Calculated properties

crystal  symmetry  functional  calculated band gap in one spin channel [eV]
O5ScSr2Zn  #36  HSE06  5.26
AgO15V6  #8  HSE06  2.61
Br3HSc2  #12  HSE06  1.55
CdAl3(BO3)4  R32  HSE06  6.42